DFT results

| Formula | Space group | Case | Functional | Remark | Result |
|---|---|---|---|---|---|
| corundum-type Nb<sub>2</sub>Mg<sub>4</sub>O<sub>9</sub> | - | lithium dopant on a magnesium site (LiMg), Wyckoff position 4d (1/3, 2/3, 0.02) | r2SCAN with HSE06 band edges | further charges may be stable | unpaired-electron count n<sub>unp</sub> at a net charge of 0 1; unpaired-electron count n<sub>unp</sub> at a net charge of -1 0.00 |
| Bi2ScCrO6 | P21/c | - | r2SCAN+U | - | d<sub>NN</sub>(Cr–O) 2.01 Å; d<sub>NN</sub>(Sc–O) 2.11 Å; d<sub>NN</sub>(Bi–O) 2.27 Å |
| Ru<sub>3</sub>Nb<sub>2</sub>Ca | P4/mmm | - | HISS | - | N(E) within ~0.4 eV of E<sub>F</sub> 0.394 states/eV per atom |
| Fe<sub>3</sub>Te<sub>4</sub> | R-3 | - | DFT-r2SCAN | - | D(E<sub>F</sub>) with spin-orbit interaction 0.44 per eV per atom |